DFT-r2SCAN predicts that Ba$_2$SrW$_2$O$_9$ (R$\bar{3}$m, No. 166) (+3.38% [1$\bar{1}$00]/[0001] shear strain) has a min. optical phonon freq. at Γ (imag. as negative) of -36.81 cm^-1, an ε$_∞$ (isotropic average) of 4.449 and a polarization-averaged long-wavelength refractive index of 2.109.